Calculated properties

Calculations on Fe₅Ga₃ (I4/mmm, #139) with r²SCAN yield a unit-cell volume (Z = 2) of 203.2 Å³ and a volume per atom of 12.70 Å³.
Calculations on Fr₂RbAmF₆ (R3̄m, #166) with r²SCAN yield a volume of the unit cell (hexagonal axes, Z = 3) of 731.1 Å³ and a volume per atom of 24.37 Å³.